Simulation summary

Within HSE06 with r2SCAN's spin-orbit shift, PtO2 on Sb2Te3 is found to have a calculated band gap of Sb$_2$Te$_3$ of 0.718 eV and a calculated band gap of PtO$_2$ of 3.43 eV.

NH$_4$CuPO$_4$·H$_2$O in P2$_1$/c, No. 14 was studied in r2SCAN+U+rVV10, where its energy above hull (E$_{hull}$) equals 0.0 meV/atom and its D$_{calc}$ equals 2.76 g cm⁻³.

Within r2SCAN+U, CaFe2Sb2(PO4)6 in R-3 is found to have a mean atomic volume of 12.7 Å^3/atom.

FrHNi in Cmcm, No. 63 was studied in r2SCAN, where its lowest zone-centre optic mode frequency (negative when imaginary) equals 38.30 cm⁻¹.

Within PBE0, the vacancy-W pair (VZr–WHf) in HfO$_4$Zr in Pc, No. 7 (ordered alloy structure) (remark: v_Zr can rearrange into a lower defect; a level of W_Hf–v_Zr may be missing) is found to have a binding energy (W$_{Hf}^{••}$ + V$_{Zr}$′′ -> (W$_{Hf}$-V$_{Zr}$)$^{×}$, positive if bound) of 1.22 eV, a binding energy (W$_{Hf}^{••}$ + V$_{Zr}$′′′′ -> (W$_{Hf}$-V$_{Zr}$)′′, positive if bound) of 1.83 eV, a binding energy (W$_{Hf}^{•}$ + V$_{Zr}$′′′′ -> (W$_{Hf}$-V$_{Zr}$)′′′, positive if bound) of 1.19 eV and a binding energy (W$_{Hf}^{×}$ + V$_{Zr}$′′′′ -> (W$_{Hf}$-V$_{Zr}$)′′′′, positive if bound) of 0.23 eV.

the CoLa$_2$Mg (20$\bar{1}$) surface in C2/m, No. 12 (top layer La, then Mg) was studied in r2SCAN, where its outward relaxation of surface La atoms relative to the slab center equals -0.16 Å.

RhTa$_2$Ti$_8$ in C2/m, No. 12 was studied in r2SCAN, where its average net Bader charge per Ti atom equals 0.70 e, its average net Bader charge per Ta atom equals -1.44 e and its average net Bader charge per Rh atom equals -2.66 e.

GeSiO4 in P-421m was studied in r2SCAN, where its unit-cell parameter a equals 4.295 Å, its cell length c equals 5.561 Å, its D$_{calc}$ equals 5.332 g cm⁻³, its average distance from each atom to its closest neighbor equals 1.790 Å, its shortest O–X distance (X in the first shell) equals 1.774 Å and its largest O–ligand distance in the first coordination shell equals 1.886 Å.

Within r2SCAN, GaHf$_4$Sb$_3$ in R3, No. 146 is found to have a G of 49 GPa and a Young's modulus of 129 GPa.

CaCe$_2$Cs$_3$S$_6$ in C2/m, No. 12 was studied in r2SCAN+rVV10, where its EFG tensor eigenvalue V$_{zz}$ for Ca equals 1.19 ×10²¹ V/m², its EFG asymmetry (Ca) equals 0.13, its magnitude of e²qQ/h at the Ca site equals 1.17 MHz and its highest NQR transition frequency for Ca equals 0.251 MHz.

Within r2SCAN, AgScSn in F$\bar{4}$3m, No. 216 is found to have a density of states at the Fermi energy of 0.12 per eV per atom.

Cu in an interstitial position (Cu$_{i}$) in β-CN$_2$Sr in R$\bar{3}$m, No. 166 was studied in HSE06, where its (+1/−1) level relative to the valence band maximum equals 3.52 eV and its (+1/−1) level's depth below the conduction band minimum equals 0.86 eV.